DFT results

Compound  Symmetry  Theory  Result
Cs2PbCl2At2  I4/mmm  PET-MAD-S 1.6 (machine-learned potential)  unit-cell volume (Z = 2) 639.9 Å³
Ti2ZnN MAX phase  -  AM05  unit-cell volume (8 atoms) 102.4 Å³; volume per atom 12.79 Å³
HfZr4Ru5  P4/mmm  DFT (r2SCAN)  unit-cell volume 172.1 Å³; number of atoms in the cell 10; volume per atom 17.21 Å³
Hf4NbVC6  C2/m  SOGGA11  unit-cell volume (Z = 2) 286.2 Å³
CoZn  P4/nmm  DFT (r2SCAN)  unit-cell volume 48.88 Å³; number of formula units Z 2; volume per atom 12.22 Å³
V3W5  Im-3m  optB86b-vdW  unit-cell volume 237.1 Å³; number of atoms in the cell 16; volume per atom 14.82 Å³
SrBeF4  P2_1/c  DFT (r2SCAN)  unit-cell volume (Z = 4) 303.8 Å³
Sc3AlB8  P6/mmm  DFT (r2SCAN)  unit-cell volume (12 atoms) 115.6 Å³